Computed values

r2SCAN predicts that rhombohedral NiRh₂IrAl₄ (R3̄m, No. 166) has an energy above the ground-state hull of 39 meV/atom, an atomization energy per atom of 5.60 eV per atom, a DOS at the Fermi level of 0.31 per eV per atom, a bare Sommerfeld coefficient of 5.76 mJ/(mol K²), a crystal density of 9.00 g/cc and a ΔEf with SOC of -0.965 eV per atom.
r2SCAN predicts that tetragonal Sc₂HfAs₂ (P4/mbm, No. 127) has an energy above the ground-state hull of 105 meV/atom, an atomization energy per atom of 5.20 eV per atom, a DOS at the Fermi level of 0.45 per eV per atom, a bare Sommerfeld coefficient of 5.30 mJ/(mol K²), a crystal density of 7.18 g/cc and a ΔEf with SOC of -1.170 eV per atom.
r2SCAN predicts that tetragonal ordered ZrNiCuGa₀.₅Al₀.₅ (P4̄m2, No. 115) has an energy above the ground-state hull of 42 meV/atom, an atomization energy per atom of 4.85 eV per atom, a DOS at the Fermi level of 0.37 per eV per atom, a bare Sommerfeld coefficient of 3.52 mJ/(mol K²) and a crystal density of 7.56 g/cc.
r2SCAN predicts that cubic Pt₂HfGa (Fm3̄m, No. 225) has an energy above the ground-state hull of 174 meV/atom, an atomization energy per atom of 6.04 eV per atom, a DOS at the Fermi level of 0.47 per eV per atom, a bare Sommerfeld coefficient of 4.44 mJ/(mol K²), a crystal density of 15.98 g/cc and a ΔEf with SOC of -0.873 eV per atom.
r2SCAN predicts that trigonal Cs₃RbZn₂F₉ (P3̄m1, No. 164) has an energy above the ground-state hull of 27 meV/atom, an atomization energy per atom of 3.57 eV per atom, a DOS at the Fermi level of 0.30 per eV per atom, a bare Sommerfeld coefficient of 10.6 mJ/(mol K²) and a crystal density of 4.94 g/cc.
r2SCAN predicts that Ag3GeF6 (Pnnm) has an energy above the ground-state hull of 97 meV/atom, an atomization energy per atom of 3.53 eV per atom, a DOS at the Fermi level of 0.20 per eV per atom, a bare Sommerfeld coefficient of 4.7 mJ/(mol K²) and a crystal density of 6.18 g/cc.
r2SCAN gives orthorhombic Ba₂Mg₅In₅ (Pmmm, No. 47) an energy above the ground-state hull of 91 meV/atom, an atomization energy per atom of 2.35 eV per atom, a DOS at the Fermi level of 0.42 per eV per atom, a bare Sommerfeld coefficient of 11.9 mJ/(mol K²) and a crystal density of 4.69 g/cc.
r2SCAN gives HfZrTi (P63/mmc) an energy above the ground-state hull of 16 meV/atom, an atomization energy per atom of 5.59 eV per atom, a DOS at the Fermi level of 0.74 per eV per atom, a bare Sommerfeld coefficient of 5.22 mJ/(mol K²), a crystal density of 8.43 g/cc and a ΔEf with SOC of -0.011 eV per atom.
r2SCAN gives tetragonal ThFe₄Al₈ (I4/mmm, No. 139) an energy above the ground-state hull of 0.0 meV/atom, an atomization energy per atom of 4.46 eV per atom, a DOS at the Fermi level of 0.49 per eV per atom, a bare Sommerfeld coefficient of 14.9 mJ/(mol K²), a crystal density of 5.69 g/cc and a ΔEf with SOC of -0.356 eV per atom.
r2SCAN predicts that LaPd12Bi3 (P4/mmm) has an energy above the ground-state hull of 33 meV/atom, an atomization energy per atom of 4.11 eV per atom, a DOS at the Fermi level of 0.45 per eV per atom, a bare Sommerfeld coefficient of 16.8 mJ/(mol K²), a crystal density of 12.07 g/cc and a ΔEf with SOC of -0.321 eV per atom.
r2SCAN+rVV10 gives monoclinic Ag₅InTe₆ (C2/m, No. 12) an energy above the ground-state hull of 50 meV/atom, an atomization energy per atom of 2.89 eV per atom, a DOS at the Fermi level of 0.40 per eV per atom, a bare Sommerfeld coefficient of 11.3 mJ/(mol K²), a crystal density of 7.76 g/cc and a ΔEf with SOC of -0.098 eV per atom.
r2SCAN predicts that orthorhombic Ta₃W (Cmmm, No. 65) has an energy above the ground-state hull of 39 meV/atom, an atomization energy per atom of 7.98 eV per atom, a DOS at the Fermi level of 0.98 per eV per atom, a bare Sommerfeld coefficient of 9.28 mJ/(mol K²), a crystal density of 17.32 g/cc and a ΔEf with SOC of -0.023 eV per atom.